WTeO6 in R-3, electrons / r2SCAN + spin-orbit coupling / Seebeck coefficient α for a doping density of 1e+18/cm³ at 600 K -622 μV K⁻¹ / Seebeck coefficient α for a doping density of 1e+19/cm³ at 600 K -424 μV K⁻¹ / Seebeck coefficient α for a doping density of 1e+20/cm³ at 600 K -232 μV K⁻¹ / Seebeck coefficient α for a doping density of 1e+21/cm³ at 600 K -81 μV K⁻¹
SrMoF₆ in C2/m / r2SCAN+U / theoretical smallest direct band-gap energy Eg,dir 1.99 eV
Ag₃CuIn₄Te₈ in P-4 / Boltzmann equation in r2SCAN+rVV10 / wave-like tunneling fraction of the lattice thermal conductivity at 300 K from the Boltzmann transport equation with r2SCAN 7.42 % / κL anisotropy (max/min) at 300 K from the r²SCAN phonon BTE 1.18 / lattice thermal conductivity along the least conductive direction at 300 K (BTE, r2SCAN) 1.49 W/m·K / r2SCAN Boltzmann-equation mean phonon linewidth relative to frequency at 300 K 3.65 % / directionally averaged lattice thermal conductivity κL at 300 K from the r2SCAN phonon BTE 1.66 W/m·K
aluminum orthotantalate (AlTaO₄) in P2₁/c / r2SCAN / highest phonon frequency ω_max 894 cm^-1 / mean phonon frequency 416 cm^-1 / Debye temperature from the mean phonon frequency 797 K / width of the largest phonon bandgap 77 cm^-1 / ZPE 77.3 meV atom⁻¹ / gravimetric heat capacity at constant volume (298 K) 0.391 kJ/(kg K)
Ba4YNb3O12 in Im-3m / r2SCAN / unscreened Drude plasma energy 2.25 eV / energy of the lowest plasmon mode 1.47 eV / spectral width of the transmission window above the plasmon 0.00 eV / opaque-surface solar absorptance α_sol 79 % / VLT (10 nm film) 97 % / average interband dielectric loss factor ε″ over the 800–2500 nm band 3.7
YCu₂PuO₂S₂ in P4mm / r2SCAN / formation energy from the elements -2.13 eV atom⁻¹
Li₃Ta₁₂O₃₁ in Pm / r2SCAN / first-neighbor distance r(Ta–O) 1.86 Å / first-neighbor distance r(Li–O) 1.95 Å
orthorhombic Gd₂TiO₅, V_Gd×, 4c site (0.11, 0.25, 0.22), under Gd-rich conditions / r2SCAN / unrelaxed defect formation energy 15.61 eV / change in net magnetic moment 6 μB
RbIrS₂ in R3m / r2SCAN shifted to the HSE06 gap / refractive index at 589 nm (E ⊥ c) 3.18 / refractive index along the c axis at 589 nm 2.54
MgO in Fm-3m, interstitial Pt / r2SCAN with HSE06 band edges (remark: further charges may be stable) / number of unpaired electrons per defect of charge +4 0.00 / number of unpaired electrons per defect of charge +2 0.00 / number of unpaired electrons per defect of charge +1 1 / number of unpaired electrons per defect of charge 0 0.00
strontium metaniobate (SrNb₂O₆) in P6₃/mcm / r2SCAN / calculated density 4.71 g/cm³; vs lab value: SrNb2O6 (monoclinic, P21/c): density 5.11 g/cm³ (298 K)
Cs₃Li₂PuBr₉ in P-3m1 / r2SCAN+U / hull distance 18 meV atom⁻¹ / calculated density 4.35 g/cm³
Rb₂U₃IrO₁₂ in R-3m / r2SCAN / electron effective mass for density of states calculations 7.1 mₑ / electron effective density of states (Nc) at 300 K 4.8e+20 cm^-3 / energy difference from the first conduction band to the next with the same spin 0.53 eV / hole effective mass mp* 2.2 mₑ / effective hole mass for density of states calculations 2.4 mₑ / valence-band effective DOS at 300 K 9.2e+19 cm^-3
Mg₄Pt₅In in P4/mmm / r2SCAN / bulk elastic modulus 141 GPa
β-Al₀.₂₅In₀.₅Ga₁.₂₅O₃/β-(In₀.₁₂₅Ga₀.₈₇₅)₂O₃ heterojunction (substrate: β-In₀.₅Ga₁.₅O₃(001)) / a dielectric-dependent hybrid + spin-orbit coupling (remark: this method failed a lab check: barrier for holes) / valence-band offset (first layer minus the second layer) 0.104 eV
Ba₂Cu₂In in C2/c / r2SCAN / per-atom electron population of the occupied Ba(5p) states 6.0 / occupied Ba 5p band center relative to the Fermi level -13.99 eV / per-atom electron population of the occupied Cu(3d) states 9.8 / occupied Cu 3d band center relative to the Fermi level -2.77 eV / per-atom electron population of the occupied In(5s) states 1.6 / occupied In 5s band center relative to the Fermi level -5.21 eV